compound & symmetry & method & average Cr Bader charge [e] & average P Bader charge [e] & average O Bader charge [e] \\
\hline
monoclinic CrO₅P & Cc & r²SCAN+U & 2.23 & 3.90 & -1.22 \\